{"formula": "CSe2", "sg": "Cmce", "xc": "DFT (LDA)", "remark": "doubtful: it relaxed to a cell whose proportions differ from the given one's by over 8%", "volume of the unit cell [Å³]": 294.3, "number of formula units Z": 4}
{"formula": "Y3Sc3CuSi2", "sg": "P-62m", "xc": "PET-MAD-S 1.6 (machine-learned potential)", "unit cell volume (9 atoms) [Å³]": 203.9}
{"formula": "CdGa4As4Te", "sg": "R3m", "xc": "r2SCAN+D3(BJ)-ATM", "unit cell volume (hexagonal axes, 30 atoms) [Å³]": 735.8}
{"formula": "Pb3Bi", "sg": "Cmcm", "xc": "DFT-r2SCAN", "cell volume [Å³]": 511.5, "number of formula units Z": 4, "volume per atom [Å³]": 31.97}
{"formula": "NbNiB4", "sg": "Cmmm", "xc": "DFT-r2SCAN", "cell volume V [Å³]": 202.3, "number of formula units Z": 4}
{"formula": "K2PaUS6", "sg": "P4/mmm", "xc": "r2SCAN+rVV10", "unit cell volume (10 atoms) [Å³]": 280.7}
{"formula": "Ti2Cr2AlGa11", "sg": "Fmm2", "xc": "DFT-PBEsol", "unit-cell volume [Å³]": 947.4, "number of atoms in the cell": 64}
{"formula": "Ag2HgSiSTe3", "sg": "Cm", "xc": "DFT-r2SCAN", "unit cell volume (Z = 2) [Å³]": 469.8}
{"formula": "ReW3Se4Te4", "sg": "P3m1", "xc": "rVV10", "cell volume [Å³]": 287.3, "number of formula units Z": 1}
{"formula": "Ta2TiVO8", "sg": "Cmmm", "xc": "DFT-PBEsol", "unit cell volume [Å³]": 263.8, "number of formula units Z": 2}
{"formula": "Ag2AsOF5", "sg": "Imm2", "xc": "MS-PBEl", "unit cell volume [Å³]": 335.5, "number of formula units Z": 2, "volume per atom [Å³]": 18.64}
{"formula": "Lu4Pd3PtSi4", "sg": "C2", "xc": "PET-MAD-S 1.6 (machine-learned potential)", "volume of the unit cell (24 atoms) [Å³]": 454.7}
{"formula": "CdHgZn2Te4", "sg": "P3m1", "xc": "DFT-HSE06", "unit-cell volume (8 atoms) [Å³]": 257.2}
{"formula": "Ta3NbS10", "sg": "Pmm2", "xc": "MACE-MPA-0 (machine-learned potential)", "unit cell volume [Å³]": 348.4, "number of atoms in the cell": 14}
{"formula": "WAsO5", "sg": "Pnma", "xc": "DFT-PBEsol", "conventional cell volume (28 atoms) [Å³]": 427.3}
{"formula": "CoCr3Te8", "sg": "C2/m", "xc": "r2SCAN+rVV10", "unit cell volume [Å³]": 604.6, "number of atoms in the cell": 24}
{"formula": "Ta2VFe3", "sg": "P63/mmc", "xc": "DFT-r2SCAN", "unit cell volume [Å³]": 164.8, "number of atoms in the cell": 12}
{"formula": "VRuPdAu", "sg": "Pmmm", "xc": "DFT-r2SCAN", "remark": "doubtful", "cell volume (4 atoms) [Å³]": 59.52}
{"formula": "RhTi7(CO3)16", "sg": "P-1", "xc": "DFT-r2SCAN", "volume of the conventional unit cell (Z = 1) [Å³]": 820.8}
{"formula": "Mn2CoPo3", "sg": "P6_3/mmc", "xc": "DFT-r2SCAN", "cell volume [Å³]": 300.4, "number of formula units Z": 2, "volume per atom [Å³]": 25.03}
{"formula": "Mn3FeSb4", "sg": "P2/m", "xc": "DFT-PBE", "volume of the conventional unit cell (8 atoms) [Å³]": 156.9, "volume per atom [Å³]": 19.61}
{"formula": "K3Y2NpS6", "sg": "C2/m", "xc": "r2SCAN+rVV10", "cell volume V (24 atoms) [Å³]": 625.0}
{"formula": "cupric fluoride", "sg": "Pbca", "xc": "DFT-r2SCAN", "unit cell volume [Å³]": 131.6, "number of atoms in the cell": 12}
{"formula": "CuAu-ordered InGaSb2", "xc": "DFT (LDA)", "volume of the unit cell [Å³]": 121.6, "number of formula units Z": 1}
{"formula": "TaV2Ru3Co3Pt3", "sg": "P-1", "xc": "DFT-r2SCAN", "unit cell volume (12 atoms) [Å³]": 158.7}
{"formula": "Ba2In", "sg": "Pnma", "xc": "DFT-r2SCAN", "unit cell volume [Å³]": 536.0, "number of atoms in the cell": 12, "volume per atom [Å³]": 44.67}
{"formula": "PtCu2", "sg": "I4/mmm", "xc": "MEAM (force field)", "remark": "doubtful: it relaxed to a cell whose proportions differ from the given one's by over 8%", "volume of the conventional unit cell [Å³]": 77.94, "number of atoms in the cell": 6}
{"formula": "Pd3Te8", "sg": "R-3m", "xc": "DFT-r2SCAN", "unit cell volume (hexagonal axes, Z = 3) [Å³]": 858.0}
{"formula": "MoBiAs", "sg": "C2/m", "xc": "DFT (LDA)", "cell volume (Z = 4) [Å³]": 258.8}
{"formula": "Cu2GaSbSe4", "sg": "I-42m", "xc": "mBEEF", "unit cell volume (Z = 2) [Å³]": 392.6, "volume per atom [Å³]": 24.53}
{"formula": "V12NiGa3", "sg": "Pmmm", "xc": "DFT-r2SCAN", "unit cell volume [Å³]": 212.6, "number of formula units Z": 1}
{"formula": "YbHBr", "sg": "P4/nmm", "xc": "DFT-HSE06", "volume of the unit cell (6 atoms) [Å³]": 129.2}